Calculated properties

Task: estimate the HSE06+D3 result for scheelite SrWO4 (I41/a).
Answer: cell volume (Z = 4) 343.0 Å³

Q: What does r²SCAN give for KCu4(AsO4)3 (C2/c)?
A: The unit cell volume is 993.6 Å³, the number of formula units Z is 4 and the volume per atom is 12.42 Å³.

Task: estimate the GGA-PBEsol result for Rh5Zn4Al (P4/mmm).
Answer: unit-cell volume (10 atoms) 131.2 Å³ and volume per atom 13.12 Å³

Task: estimate the PET-OMat-S (machine-learned potential) result for Sc3IrRuTl (I4/mmm).
Answer: cell volume (24 atoms) 454.0 Å³